First-principles data

AlZr3C in Cmcm, no. 63 / DFT-r2SCAN / max. phonon frequency 549 cm^-1 / ⟨ωph⟩ 254 cm^-1 / ΘD from the first moment of the phonon DOS 487 K / largest phonon band gap 163 cm^-1 / vibrational zero-point energy 47.3 meV atom⁻¹ / cv at 298 K 0.345 J/(g K)
(114)-oriented AlPt3Ni12 surface in P4/mmm, no. 123 / DFT-r2SCAN / surface energy 1.91 J m-2